Calculated properties

orthorhombic SnAl2O4 (Cmcm) was studied in G0W0+BSE, where its binding energy Eb of the lowest-energy direct exciton equals 0.373 eV, its E_opt (first bright exciton) equals 2.753 eV and its refractive index at λ = 589 nm from the Bethe–Salpeter equation equals 2.560.

Within HSE06+BSE, monoclinic Sr2AlNbO6 (C2/m) is found to have a binding energy Eb of the lowest-energy direct exciton of 0.760 eV and a refractive index at λ = 589 nm from the Bethe–Salpeter equation of 2.199.

Si4H8N2S2 (C2/c) (-3% biaxial strain in the (100) plane) was studied in HSE06+BSE, where its binding energy Eb of the lowest-energy direct exciton equals 1.197 eV, its E_opt (first bright exciton) equals 3.666 eV and its refractive index at λ = 589 nm from the Bethe–Salpeter equation equals 2.018.

tetragonal PbCdF4 (P4/mmm) (20 GPa) was studied in HSE06+BSE, where its binding energy Eb of the lowest-energy direct exciton equals 0.526 eV, its E_opt (first bright exciton) equals 4.853 eV and its refractive index at λ = 589 nm from the Bethe–Salpeter equation equals 1.914.